DFT results

ScAg8In2 in C2/m was studied in r2SCAN meta-GGA, where its E_hull equals 64 meV atom⁻¹, its cohesive energy Ec equals 2.97 eV atom⁻¹, its DOS at EF equals 0.35 per eV per atom, its unenhanced Sommerfeld coefficient γ equals 9.0 mJ/(mol K²) and its mass density equals 9.32 g/cc.
Ba2Ag15Ga2 in R-3m was studied in r2SCAN meta-GGA, where its E_hull equals 57 meV atom⁻¹, its cohesive energy Ec equals 2.87 eV atom⁻¹, its DOS at EF equals 0.40 per eV per atom, its unenhanced Sommerfeld coefficient γ equals 18.1 mJ/(mol K²) and its mass density equals 8.60 g/cc.